DFT results

At the r²SCAN level, cubic HfZr3P4 (Pm-3m, #221) shows a volume of the unit cell of 146.7 Å³ and a number of formula units Z of 1.

At the SevenNet-0 (machine-learned potential) level, hexagonal MgFeGe (P-62m, #189) shows a unit cell volume (9 atoms) of 135.4 Å³.

At the DFT-LDA level, trigonal Ga4Al2N3As3 (P3m1, #156) shows a volume of the conventional unit cell of 191.5 Å³ and a number of atoms in the cell of 12.

According to r²SCAN, ThCr2Si2-type LaIr2Si2 has a unit-cell volume (10 atoms) of 176.6 Å³.

According to GGA-PBE, TiMo (Fd-3m) has a volume of the conventional unit cell (Z = 8) of 256.2 Å³.

At the RPBE level, cubic CuAl (Pm-3m, #221) shows a unit-cell volume of 27.65 Å³ and a number of formula units Z of 1.

At the rev-vdW-DF2 level, trigonal PbP2O6F2 (P-3, #147) shows a volume of the conventional unit cell of 155.4 Å³ and a number of formula units Z of 1.

At the r²SCAN level, tetragonal SrSnO3 shows a unit cell volume of 266.3 Å³ and a number of atoms in the cell of 20.

According to r²SCAN, monoclinic HBO2 (Cc, #9) has a cell volume (Z = 4) of 110.2 Å³.

According to DFT-LDA, Ti3V2CN4 (R-3m) has a conventional cell volume (hexagonal axes) of 265.1 Å³ and a number of formula units Z of 3.

According to GGA-PBE, CaF2-type NiSi2 has a cell volume of 161.6 Å³, a number of atoms in the cell of 12 and a volume per atom of 13.46 Å³.

According to r2SCAN+rVV10, Hg3ZnAu8O16 (P-4) has a volume of the unit cell of 354.2 Å³ and a number of atoms in the cell of 28.

According to r²SCAN, tetragonal TlLaO (P4/nmm, #129) has a conventional cell volume (6 atoms) of 143.8 Å³.

At the r2SCAN+U level, monoclinic LaFeGe2O7 (P21/c, #14) shows a unit cell volume (Z = 4) of 570.7 Å³.

According to PET-OMAD-S (machine-learned potential), Sr2Zr2Sb3Cl3 (Amm2) has a cell volume V of 588.8 Å³, a number of atoms in the cell of 20 and a volume per atom of 29.44 Å³.

At the PET-OMat-S (machine-learned potential) level, orthorhombic MnCoB (Fmmm, #69) shows a volume of the unit cell (24 atoms) of 212.3 Å³.

At the GFN1-xTB (tight binding) level, tetragonal Al3P2As (I-4m2, #119) shows a volume of the unit cell of 257.6 Å³, a number of formula units Z of 2 and a volume per atom of 21.47 Å³.

According to SevenNet-l3i5 (machine-learned potential), Cu2InGaO4 (P-3m1) has a unit-cell volume (8 atoms) of 101.9 Å³.

According to PET-OMat-S (machine-learned potential), orthorhombic Ni3Zn3GaSb (Amm2, #38) has a unit-cell volume of 226.1 Å³ and a number of formula units Z of 2.

At the GGA-PBE level, half-Heusler CoMnSb (F-43m, #216) shows a unit cell volume of 197.1 Å³ and a number of atoms in the cell of 12.

At the r²SCAN level, monoclinic Na2CaHfTe4 (P2/m, #10) shows a unit cell volume of 244.7 Å³ and a number of atoms in the cell of 8.

At the r²SCAN level, Cs2O2 (Immm) shows a unit-cell volume of 210.4 Å³, a number of atoms in the cell of 8 and a volume per atom of 26.30 Å³.

According to DFT-LDA, Nd3Ga3Ge2O10S3 (P-62c) has a conventional cell volume of 616.1 Å³ and a number of atoms in the cell of 42.

According to mBEEF, tetragonal Ti4PtPd (P4/mmm, #123) has a volume of the conventional unit cell (Z = 1) of 94.26 Å³.